Calculated properties

chalcopyrite AgAlTe2(110) deposited on tetragonal CdSnAs2(110) by HSE (remark: not checked against measurements) => valence-band offset (film minus the substrate) -0.24 eV, conduction-band offset (film minus the substrate) 1.53 eV
Pmc21 AlGaN2(100) [wurtzite (11-20)] on R-3m Sr3V2O8(01-12) by r2SCAN+rVV10 with HSE06 band edges => valence-band offset (film minus the substrate) 1.47 eV, conduction-band offset (film minus the substrate) 0.63 eV
cubic GaSb(100) deposited on tetragonal InGaAs2(001) [zincblende (100)], fit 4 by HSE (remark: not checked against measurements) => valence-band offset (film minus the substrate) 0.55 eV, conduction-band offset (film minus the substrate) 0.62 eV
cubic HfO2(110) deposited on cubic Ca3BiN(110) by r2SCAN+rVV10 with HSE06 band edges => valence-band offset (film minus the substrate) -5.11 eV, conduction-band offset (film minus the substrate) -0.39 eV
cubic BaF2(110) deposited on tetragonal MgSiAs2(001) by r2SCAN+rVV10 with HSE06 band edges => valence-band offset (film minus the substrate) -4.22 eV, conduction-band offset (film minus the substrate) 2.85 eV
cubic GaAs(110) deposited on perovskite CaSnO3(001) by r2SCAN+rVV10 with HSE06 band edges => valence-band offset (film minus the substrate) 3.57 eV, conduction-band offset (film minus the substrate) 0.671 eV
chalcopyrite ZnSnSb2(100) deposited on tetragonal HgCdTe2(001) [zincblende (100)] by r2SCAN+rVV10 (remark: not checked against measurements) => valence-band offset (film minus the substrate) 0.55 eV, conduction-band offset (film minus the substrate) 0.56 eV
cubic SrS(100) deposited on SiO2(001) [I-42d] by r2SCAN+rVV10 with HSE06 band edges => valence-band offset (film minus the substrate) 3.07 eV, conduction-band offset (film minus the substrate) -1.34 eV
rock-salt KF(100) deposited on tetragonal SrTiN2(001) by r2SCAN+rVV10 with HSE06 band edges => valence-band offset (film minus the substrate) -5.59 eV, conduction-band offset (film minus the substrate) 0.89 eV
tetragonal BiOI(001) deposited on cubic BaO(100) by r2SCAN+rVV10 with HSE06 band edges => valence-band offset (film minus the substrate) -2.13 eV, conduction-band offset (film minus the substrate) -3.35 eV
cubic ScF3(110) deposited on trigonal HfS2(0001) by r2SCAN+rVV10 with HSE06 band edges => valence-band offset (film minus the substrate) -5.51 eV, conduction-band offset (film minus the substrate) 1.44 eV
grossite CaAl4O7(100) deposited on tetragonal AgAlSe2(110) by r2SCAN+rVV10 with HSE06 band edges => valence-band offset (film minus the substrate) -1.57 eV, conduction-band offset (film minus the substrate) 1.99 eV
trigonal SrMg2Sb2(0001) deposited on tetragonal BaS3(100) by r2SCAN+rVV10 with HSE06 band edges => valence-band offset (film minus the substrate) 1.38 eV, conduction-band offset (film minus the substrate) 0.219 eV
monoclinic Bi2In4S9(101) deposited on monoclinic In6S7(101) by r2SCAN+rVV10 with HSE06 band edges => valence-band offset (film minus the substrate) -1.21 eV
rhombohedral BaTiO3(11-20) deposited on cubic ZrOS(110) by r2SCAN+rVV10 with HSE06 band edges => valence-band offset (film minus the substrate) -2.05 eV, conduction-band offset (film minus the substrate) -1.86 eV
InSe(0001) [P6_3/mmc] deposited on SnSe(100) [Pnma] by r2SCAN+rVV10 with HSE06 band edges => valence-band offset (film minus the substrate) -0.944 eV, conduction-band offset (film minus the substrate) -0.805 eV